Simulation summary

Task: estimate the DFT-HSE06 result for a (10-11)-oriented SrGe7P12 surface [R-3, no. 148] (Ge termination above P, from the bulk band edges).
Answer: conduction band minimum below the vacuum level 3.9 eV

Task: estimate the DFT-r2SCAN result for a (-111)-oriented Cu4NiSi2S7 surface [P1, no. 1] (Cu termination above S and SiS, from the bulk band edges).
Answer: conduction band minimum below the vacuum level 5.3 eV

Task: estimate the DFT (LDA) result for a (100)-oriented CdHg4S2Se3 surface [Imm2, no. 44] (4.3 Å film).
Answer: conduction band minimum below the vacuum level 4.4 eV

Q: What does DFT-PBEsol give for the (001) surface of NaMgSb [P4/nmm] (7.6 Å film)?
A: The conduction band minimum below the vacuum level is 1.9 eV.